Calculated properties

Compound; Symmetry; Functional; Result
Mn1 Ni1 Te2; P21/c, No. 14; r2SCAN+rVV10; "site moments (Ni) -0.39 μB; site moments (Mn) 3.84 μB"
Mo1 O7 P2; P21/c, No. 14; r2SCAN+U; site moments (Mo) 1.12 μB
Fe5 Sn1; C2/m, No. 12; r2SCAN; site moments (Sn) -0.08 μB
Rb3PaNp2Te6; C2/m; r2SCAN+rVV10; "site moments (Pa) 1.46 μB; site moments (Np) 3.92 μB"